Calculated properties

monoclinic Ru2BSb (P2_1, no. 4)
functional: GGA-PBE
conventional cell volume: 122.7 Å³
number of atoms in the cell: 8
volume per atom: 15.34 Å³

rhombohedral NaNiAsO4 (R-3, no. 148)
functional: r2SCAN+rVV10
unit cell volume (hexagonal axes, 42 atoms): 551.9 Å³

monoclinic GeMoO4 (C2/m, no. 12)
functional: GGA-PBEsol
unit-cell volume (Z = 4): 243.4 Å³

tetragonal TbSBr (P4/nmm, no. 129)
functional: GGA-PBEsol
cell volume: 135.7 Å³
number of formula units Z: 2

Cr3Si (Pm-3n)
functional: r²SCAN
unit-cell volume (8 atoms): 91.68 Å³

HfTiRuNi (P4mm)
functional: PET-OMat-S (machine-learned potential)
unit cell volume: 61.40 Å³
number of formula units Z: 1
volume per atom: 15.35 Å³

monoclinic CuCl2·2H2O (C2/m, no. 12)
functional: r2SCAN+rVV10
volume of the unit cell (18 atoms): 213.5 Å³

monoclinic Y2MnCo3 (C2/c, no. 15)
functional: r²SCAN
unit-cell volume (Z = 4): 389.8 Å³